First-principles data

According to MS0, cubic HfZnCuAl [F-43m, No. 216] has a conventional cell volume of 241.0 Å³ and a number of atoms in the cell of 16. According to r2SCAN, monoclinic Ba4Ag5Au2 [P2/m, No. 10] has a conventional cell volume (Z = 1) of 337.1 Å³ and a volume per atom of 30.65 Å³. According to PET-OMat-S+D3(BJ) (machine-learned potential), orthorhombic ZrGeSSe3 [Cmc2_1, No. 36] has a conventional cell volume (24 atoms) of 554.9 Å³. According to r2SCAN, triclinic Mg4Pb4Te3SSe4 [P1, No. 1] has a conventional cell volume of 427.3 Å³, a number of atoms in the cell of 16 and a volume per atom of 26.70 Å³. At the LDA level, rhombohedral sodium yttrium sulfide [R-3m, No. 166] shows a conventional cell volume (hexagonal axes) of 254.2 Å³ and a number of atoms in the cell of 12. According to TPSS, cubic NbNiGe [F-43m, No. 216] has a conventional cell volume (Z = 4) of 184.6 Å³. At the r2SCAN level, trigonal AgAu2CoIn2 [P3m1, No. 156] shows a conventional cell volume (Z = 1) of 104.2 Å³. At the PBE level, cubic Sc4SN3 [Pm-3m, No. 221] shows a conventional cell volume of 104.3 Å³, a number of formula units Z of 1 and a volume per atom of 13.04 Å³. According to PET-OMat-S+D3(BJ) (machine-learned potential), ZnHgSe2 [Cm] has a conventional cell volume of 414.7 Å³ and a number of formula units Z of 4. At the r2SCAN level, monoclinic SrCdAlF7 [C2/m, No. 12] shows a conventional cell volume of 502.0 Å³ and a number of atoms in the cell of 40. At the SCAN level, wolframite indium orthotantalate shows a conventional cell volume (12 atoms) of 143.9 Å³ and a volume per atom of 11.99 Å³. According to r2SCAN+rVV10, RbKBe2As2 [P-3m1] has a conventional cell volume of 139.2 Å³ and a number of atoms in the cell of 6. At the PET-OMat-S (machine-learned potential) level, orthorhombic Ta2TiMo5 [Fmmm, No. 69] shows a conventional cell volume (Z = 4) of 521.6 Å³ and a volume per atom of 16.30 Å³. According to SevenNet-0 (machine-learned potential), orthorhombic Ni2SbAsO8 [Imm2, No. 44] has a conventional cell volume of 252.1 Å³ and a number of formula units Z of 2. According to PBE, monoclinic Pt2PdNiSi4 [Pm, No. 6] has a conventional cell volume of 116.3 Å³ and a number of atoms in the cell of 8. According to HISS, tetragonal Mg4LaZn3 [P4/mmm, No. 123] has a conventional cell volume (Z = 1) of 183.8 Å³. According to r2SCAN, tetragonal TiMn2GaN [P4/mmm, No. 123] has a conventional cell volume of 65.05 Å³, a number of formula units Z of 1 and a volume per atom of 13.01 Å³. At the MACE-MPA-0 (machine-learned potential) level, triclinic MoW2FeS4 [P-1, No. 2] shows a conventional cell volume (16 atoms) of 270.0 Å³. According to r2SCAN, monoclinic Ga2AlSb3 [Cm, No. 8] has a conventional cell volume (24 atoms) of 698.4 Å³. According to PBE, tetragonal Pt2BeB2 [I4/mmm, No. 139] has a conventional cell volume (Z = 2) of 109.0 Å³ and a volume per atom of 10.90 Å³. According to HSE06, orthorhombic ScInCdAl [Pmmm, No. 47] has a conventional cell volume (Z = 1) of 81.60 Å³. At the r2SCAN level, orthorhombic V6SnSb [Amm2, No. 38] shows a conventional cell volume (Z = 2) of 248.3 Å³. At the r2SCAN+rVV10 level, tetragonal SrZnBi2 [I4/mmm, No. 139] shows a conventional cell volume of 468.5 Å³ and a number of formula units Z of 4. According to HSE12s, Ag2HgGeS2Se2 [Fmm2] has a conventional cell volume (32 atoms) of 800.3 Å³ and a volume per atom of 25.01 Å³.